Calculated properties

formula; symmetry; theory; remark; result
Cr₂HF; P4̄m2; DFT (PBE); not the ground state; "unit-cell volume 42.87 Å³; number of formula units Z 1"
Cu12Si5; R32; PET-OMat-S (machine-learned potential); -; conventional cell volume (hexagonal axes, 51 atoms) 629.5 Å³
Na₂NiPt₂Si₃; P3m1; r²SCAN+rVV10; -; volume of the unit cell (Z = 1) 157.3 Å³
NaOs₂O₅Cl₂; I4/mmm; DFT (r2SCAN); -; cell volume V (20 atoms) 313.4 Å³
SiC; P-4m2; PET-OMat-S (machine-learned potential); -; "unit-cell volume 86.24 Å³; number of formula units Z 4; volume per atom 10.78 Å³"
BaTi₂PdAs₄; P1̄; DFT (r2SCAN); -; cell volume (Z = 4) 689.3 Å³
CaIn₂Zn₃; P4/mmm; hybrid DFT (HSE06); -; "conventional cell volume 133.3 Å³; number of formula units Z 1; volume per atom 22.21 Å³"
HfV₂; I4₁/amd; DFT (r2SCAN); -; unit cell volume (12 atoms) 201.2 Å³
InBi; P4/nmm; PET-OMAD-S (machine-learned potential); -; "unit cell volume 116.1 Å³; number of atoms in the cell 4"
Ti₃TaIn₂; P4/mmm; DFT (PBEsol); -; unit cell volume (Z = 1) 108.3 Å³
Na₃BP₂; P2₁/c; DFT (r2SCAN); -; "cell volume V 547.4 Å³; number of formula units Z 4"
Ca₄BiSe₂Cl; I4/mmm; DFT (r2SCAN); -; "unit cell volume (Z = 2) 451.2 Å³; volume per atom 28.20 Å³"
Ce₂AmN₃; Immm; DFT (r2SCAN); -; "cell volume 193.4 Å³; number of atoms in the cell 12"
Hf₄CoGe; I422; DFT (r2SCAN); -; volume of the unit cell (12 atoms) 223.8 Å³
PbAl₂Si₂O₈; P3̄; DFT (PBEsol); -; "cell volume 180.0 Å³; number of formula units Z 1"
BiCl3; Pm-3m; DFT (PBEsol); -; conventional cell volume (4 atoms) 154.9 Å³
Ca₂HFBr₂; P4̄m2; PET-MAD-S 1.6 (machine-learned potential); doubtful: it relaxed to a cell whose proportions differ from the given one's by over 8%; unit-cell volume (Z = 1) 120.7 Å³
B2 MgAg; Pm3̄m; DFT (r2SCAN); -; "volume of the conventional unit cell (2 atoms) 36.06 Å³; volume per atom 18.03 Å³"
In₆Ga₄AsP₅Sb₄; C2; DFT (r2SCAN); -; "volume of the unit cell 1087 Å³; number of atoms in the cell 40"
TlFeSe₂; C2/m; r²SCAN+rVV10; -; "cell volume 414.7 Å³; number of formula units Z 4; volume per atom 25.92 Å³"
Ce₂US₃; P3̄m1; DFT (r2SCAN); -; "cell volume V 141.2 Å³; number of formula units Z 1; volume per atom 23.54 Å³"
Hf₂Ti₂SbAs; P4mm; DFT (r2SCAN); -; "unit cell volume 111.8 Å³; number of atoms in the cell 6; volume per atom 18.64 Å³"
IrCoCu₂Al₄; Cmm2; DFT (PBE); -; "unit-cell volume 209.9 Å³; number of atoms in the cell 16"
Li₂MgSc₄Ge₂Si₆O₂₄; P1̄; DFT (r2SCAN); -; unit cell volume (Z = 1) 464.1 Å³
Fe₄CoIn₂; R3̄m; MACE-MPA-0 (machine-learned potential); -; "unit cell volume (hexagonal axes) 298.4 Å³; number of formula units Z 3"
RaZn₂As₂; I4/mmm; r²SCAN+rVV10; -; "unit cell volume 235.4 Å³; number of formula units Z 2"
BaPtSb; P6̄m2; DFT (r2SCAN); -; "cell volume V 89.50 Å³; number of formula units Z 1"
Ba4GaGe3; Pmm2; DFT (r2SCAN); -; unit-cell volume (8 atoms) 269.5 Å³
Rb3Ti3O(PO4)3(P2O7); Pca21; r²SCANh; -; "volume of the conventional unit cell (Z = 4) 1707 Å³; volume per atom 13.77 Å³"
3C-GaP; -; GFN1-xTB (tight binding); -; "volume of the conventional unit cell 180.3 Å³; number of formula units Z 4"
Hf₃Ir₃GaGe₂; P6̄2m; DFT (PBEsol); -; "volume of the unit cell 145.2 Å³; number of formula units Z 1"
HfZrN₂; P6̄m2; DFT (r2SCAN); -; unit cell volume (4 atoms) 47.15 Å³